Calculations on CaB₂C₆ (Cmmm, no. 65) with r²SCAN, harmonic yield an edge wavenumber ratio ν_high/ν_low for the first gap in the r2SCAN lattice vibration spectrum (1 in the absence of a gap) of 1, a ZPVE (r²SCAN) of 142.7 meV/atom and a harmonic vibrational entropy at 298 K from r2SCAN of 81.0 J/(mol K). With r²SCAN, harmonic, we obtain for titanium oxide (Ti₅O) (C2/c, no. 15) an edge wavenumber ratio ν_high/ν_low for the first gap in the r2SCAN lattice vibration spectrum (1 in the absence of a gap) of 1.02, a ZPVE (r²SCAN) of 49.1 meV/atom and a harmonic vibrational entropy at 298 K from r2SCAN of 140.4 J/(mol K). With r²SCAN, harmonic, we obtain for the Hf-V-Re compound Hf₂V₃Re (P6₃/mmc, no. 194) an edge wavenumber ratio ν_high/ν_low for the first gap in the r2SCAN lattice vibration spectrum (1 in the absence of a gap) of 1, a ZPVE (r²SCAN) of 32.3 meV/atom and a harmonic vibrational entropy at 298 K from r2SCAN of 192.6 J/(mol K). Calculations on potassium bismuth fluoride (KBiF₄) (Pnma, no. 62) (element: F) with r²SCAN, harmonic yield an edge wavenumber ratio ν_high/ν_low for the first gap in the r2SCAN lattice vibration spectrum (1 in the absence of a gap) of 1, a ZPVE (r²SCAN) of 37.2 meV/atom, a harmonic vibrational entropy at 298 K from r2SCAN of 184.2 J/(mol K), a fluorine phonon band centre ω_av from r2SCAN of 239 cm^-1 and a F-sublattice mean force constant at the r2SCAN level of 72 N/m. Calculations on samarium silver oxide (SmAgO₂) (R3̄m, no. 166) with r²SCAN, harmonic yield an edge wavenumber ratio ν_high/ν_low for the first gap in the r2SCAN lattice vibration spectrum (1 in the absence of a gap) of 1.2, a ZPVE (r²SCAN) of 48.5 meV/atom and a harmonic vibrational entropy at 298 K from r2SCAN of 118.4 J/(mol K). Calculations on the Li-Rh-Ga compound Li₂RhGa (F4̄3m, no. 216) with r²SCAN, harmonic yield an edge wavenumber ratio ν_high/ν_low for the first gap in the r2SCAN lattice vibration spectrum (1 in the absence of a gap) of 1.12, a ZPVE (r²SCAN) of 47.3 meV/atom and a harmonic vibrational entropy at 298 K from r2SCAN of 104.0 J/(mol K).